Computed values

We ran r²SCAN + spin-orbit coupling on CrPd6Al in Cmmm, #65 and found that its magnetocrystalline anisotropy K is 0.17 MJ/m³ and its E_MCA is 0.12 meV per magnetic atom.

When YZr2Te3 in P6_3/mmc, #194 is calculated with r²SCAN+rVV10, the cell volume per atom is 26 Å³ per atom.

When V12MnAl3 in Pmmm, #47 is calculated with DFT-r2SCAN, the spontaneous magnetization is 0.20 T and the spin polarization at E_F is -34 %.

When eulytine (Bi4Si3O12) is calculated with LAK, the shear modulus of a randomly oriented polycrystal is 53.5 GPa, the polycrystalline elastic modulus E is 125 GPa, the isotropic transverse contraction ratio is 0.170, the C11 is 140 GPa, the C12 is 24.7 GPa and the C13 is 24.7 GPa.

We ran mBJ on SrRuTeO6 in P312, #149 (uniaxial strain ε = -1.6% along [0001]) and found that its largest on-site spin moment is 1.550 μB.

We ran BEEF-vdW on Ru2Si(010) surface in Pnma, #62 (8.0 Å slab) and found that its work function φ is 5.0 eV.

We ran r²SCAN with HSE06 band edges on vanadium at the Ta position in Ta2Pt3Se8 in Pbam, #55 (Δμ at the growth limit of lowest defect ΔH_f) and found that its E_f(q = 0, E_F = E_VBM) is 0.41 eV and its E_f(q = -1, E_F = E_VBM) is 1.42 eV.

When P6/mmm LaZn5(0001) on Cmcm YGe3(010) is calculated with r²SCAN+rVV10, the minimum atom–atom distance between film and substrate is 2.40 Å.

Experimentally, PtFe (P4/mmm) has a = 2.719, c = 3.722 Å (ordered FePt, small tetragonal cell). Experimentally, PtFe (tetraferroplatinum, tetragonal, P4/mmm) has a density of 15.16 g/cm³. We ran DFT-PBEsol on L10-ordered PtFe (remark: not the ground state) and found that its cell length a is 2.701 Å, its lattice parameter c is 3.650 Å, its density is 15.65 g/cm^3 and its average nearest-neighbor distance is 2.642 Å.

When Cs2CuCl3F in Immm, #71 is calculated with r²SCAN+rVV10, the hole effective mass along the b axis is 1.1 m₀ and the hole effective mass along the a axis is 4.3 m₀.

We ran DFT-r2SCAN on B2 YZn and found that its ω_p is 4.5 eV, its Fermi-surface rms of the electron group velocity is 0.44 ×10⁶ m/s, its spin-summed density of states at the Fermi energy is 0.92 per eV per atom, its electron-phonon interaction constant λ_el-ph is 0.54, its transport e-ph coupling strength (λ_tr) is 0.69 and its phonon energy ħω where cumulative λ_tr(ω) reaches λ_tr/2 is 14 meV.

We ran DFT-r2SCAN on Mn4Ni8Ga3Ge in R-3m and found that its DOS(E_F) is 0.64 per eV per atom.